Computed values

Compound & Symmetry & System & Method & Absorption edge at α = 10 μm⁻¹ [eV] & Spectral reflectance at 589 nm [%] & Real part of the complex refractive index at 589 nm & Optical extinction coefficient at a wavelength of 589 nm & Real part of the complex refractive index at 193 nm & Optical extinction coefficient at a wavelength of 193 nm \\
\hline
Al1 Ga3 S1 Se3 & No. 156 & external pressure of 1.5 GPa & HSE06+D3(BJ) & 3.609 & 22.33 & 2.792 & 0.000 & 2.464 & 2.407 \\
Na2ScBiSe2S2 & P2/m & +1.5% biaxial strain in the (001) plane, other dimensions held & DFT (PBEsol) & 2.262 & 35.39 & 3.929 & 0.164 & 1.126 & 1.317 \\
Ag2 Ca1 S4 Si1 & No. 31 & (001)-plane biaxial strain: +3% & hybrid DFT (HSE06) & 4.043 & 16.20 & 2.348 & 0.000 & 2.286 & 1.329 \\
Cl3 O1 P1 & No. 31 & external pressure of 4.5 GPa & mBJ & 6.685 & 6.631 & 1.694 & 0.000 & 2.006 & 0.105 \\
Cs3 F1 H2 & No. 164 & - & DFT-LDA & 2.890 & 9.713 & 1.905 & 0.000 & 1.423 & 0.660 \\
Al3 As4 In3 Sb2 & No. 156 & - & evGW0@r2SCAN & 2.583 & 31.26 & 3.518 & 0.242 & 1.425 & 2.667 \\
F7 Ga1 Rb1 Sc1 & No. 38 & - & DFT (r2SCAN) & 7.296 & 4.401 & 1.531 & 0.000 & 1.762 & 0.047 \\
Mg4SnSe3Te2 & Cm & - & DFT (r2SCAN) & 2.185 & 35.66 & 3.942 & 0.291 & 1.948 & 2.170 \\